First-principles data

Q: What does DFT-r2SCAN give for the La-Y pair (La_Zr–Y_Hf) in HZO (HfZrO4) (space group Pc) (chemically ordered alloy)?
A: The binding energy Eb (positive = bound) for La_Zr^0 + Y_Hf^0 -> (La_Zr-Y_Hf)^0 is 0.27 eV and the binding energy Eb (positive = bound) for La_Zr^- + Y_Hf^- -> (La_Zr-Y_Hf)^2- is -0.11 eV.

Task: estimate the DFT-r2SCAN result for SrAuGa3 (space group Cmcm).
Answer: volume per atom 21.0 Å³ per atom

Task: estimate the DFT-r2SCAN result for La2MnCuAs2O2 (space group P-4m2).
Answer: reflectivity at 450 nm 35 %, reflectivity at 550 nm 32 %, reflectivity at 633 nm 29 % and reflectivity at 650 nm 28 %

Q: What does DFT-r2SCAN give for Cs3RbZn2Sn2 (space group Pm)?
A: The abs(CQ) for Zn is 38.4 MHz and the frequency of the uppermost Zn NQR line is 11.3 MHz.

Task: estimate the r2SCAN with HSE06 band edges result for Mo on Nb's site in Ba4Nb2O9 (space group P63/m) (remark: further charges may be stable).
Answer: zero-phonon line energy E_ZPL for capture of a hole by the defect with charge 0 3.47 eV, E_rel (h⁺ capture at q = 0) 0.93 eV, average phonon energy ⟨ħω⟩ for hole trapping at a defect of charge 0 72 meV, S (Huang–Rhys, lower bound) for h⁺ capture at q = 0 12.8, classical activation energy for non-radiative capture of a hole by the defect with charge 0 1.75 eV and vertical emission energy for radiative hole capture by the 0 state 2.55 eV

Q: What does DFT-r2SCAN give for CsK2AuO2 (space group Pnma)?
A: The ε(0) is 8.4.

Task: estimate the r2SCAN+SOC result for electrons in the conduction band of Ca3P6O6N8 (space group P-3).
Answer: largest ratio of power factor to scattering time at 300 K 6.3 ×10¹⁰ W/(m K² s), largest ratio of power factor to scattering time at 600 K 13 ×10¹⁰ W/(m K² s) and largest ratio of power factor to scattering time at 900 K 16 ×10¹⁰ W/(m K² s)

Q: What does r2SCAN+rVV10 give for CaMgBi2 (space group P4/nmm)?
A: The imaginary part of the dielectric constant due to interband transitions at 0.5 eV is 3.2, the imaginary part of the dielectric constant due to interband transitions at 0.75 eV is 3.6, the imaginary part of the dielectric constant due to interband transitions at 1 eV is 2.3, the imaginary part of the dielectric constant due to interband transitions at 1.25 eV is 2.2, the imaginary part of the dielectric constant due to interband transitions at 1.5 eV is 2.1 and the imaginary part of the dielectric constant due to interband transitions at 2 eV is 6.4.

Q: What does DFT-r2SCAN give for LiH2C5O4 (space group P-1)?
A: The electron effective mass for density of states calculations is 7.8 m_0, the effective density of states in the conduction band at 300 K is 5.5e+20 per cm³, the spacing of the two lowest CBs is 0.81 eV, the hole mass is 7.5 m_0, the effective hole mass for density of states calculations is 6.8 m_0 and the effective density of states for holes at T = 300 K is 4.4e+20 per cm³.

Task: estimate the r2SCAN+rVV10 result for palladium(II) fluorosulfate (PdS2O6F2) (space group P-3).
Answer: incompressibility 24 GPa

Q: What does DFT-r2SCAN give for MnSnSb (space group Fmmm)?
A: The worst-axis resistivity scaling figure of merit ρ0 × λ is 17.6 ×10⁻¹⁶ Ω m².

Q: What does DFT-r2SCAN give for Sc2Rh3In2 (space group R-3m)?
A: The wavelength of the dip in reflectivity is 400 nm and the reflectance at the dip is 36 %.

Task: estimate the DFT-r2SCAN result for Sc3WRu4 (space group R-3m).
Answer: second-order elastic constant C11 319 GPa, second-order elastic constant C12 125 GPa, second-order elastic constant C13 135 GPa, second-order elastic constant C33 302 GPa, second-order elastic constant C44 109 GPa and second-order elastic constant C14 22.6 GPa

Q: What does DFT-r2SCAN give for Sn2InN (space group R3m)?
A: The volume per atom is 21.1 Å³ per atom.

Q: What does r2SCAN+U give for MnTiGeO6 (space group P42nm)?
A: The CBM effective mass is 0.71 m_0.

Task: estimate the DFT-r2SCAN result for the NbS/4H-SiC(000-1) interface.
Answer: energy per unit interface area 1.59 J/m2

Q: What does r2SCAN+SOC give for BaSrBiInO6 (space group P42/nnm)?
A: The VB spin splitting is 0.00 meV, the valence-band spin-splitting strength αv is 0.00 eV Å, the magnitude of the conduction-band spin splitting is 0.00 meV and the conduction-band spin-splitting coefficient α is 0.00 eV Å.

Task: estimate the r2SCAN+rVV10 result for NaAuNpSe3 (space group Cmcm).
Answer: net magnetic moment μ 0.50 μB/atom

Task: estimate the SevenNet-l3i5 (machine-learned potential) result for Co2RhNi3Zn6 (space group Immm).
Answer: lowest q = 0 optical phonon frequency ν_opt (minus sign if imaginary) 51.77 cm^-1

Task: estimate the PET-OMat-S+D3(BJ) (machine-learned potential) result for NbTe2Br2 (space group P-1) (under biaxial strain of +1.5% in the (001) plane) (remark: without LO-TO splitting).
Answer: maximum zone-center phonon frequency (no LO-TO splitting) 253 cm^-1

Task: estimate the r2SCAN with HSE06 band edges result for a substitutional F impurity at the O site in strontium orthogermanate (Sr2GeO4) (space group P21/c) (4e Wyckoff site, (x, y, z) = (0.14, 0.17, 0.14)).
Answer: (+/−) thermodynamic transition level above the valence band edge 3.86 eV and (+/−) thermodynamic transition level below the conduction band edge 1.66 eV

Q: What does DFT-HSE06 give for a Ti interstitial defect in non-crystalline O-La (40 at.% La, balance O) (remark: this method missed its lab check; a learned potential made the glass; only 2 of 5 sites gave a value)?
A: The standard deviation of the site distribution of vertical levels for the +2 to +3 transition, referenced to the valence band top is 0.25 eV.

Task: estimate the DFT-r2SCAN result for Y2Mo4Si3C3 (space group C2/c).
Answer: centroid of the occupied C 2p PDOS (EF = 0) -4.63 eV

Q: What does r2SCAN+U+rVV10 give for Tl2Ti5O11 (space group C2/m)?
A: The incompressibility is 131 GPa.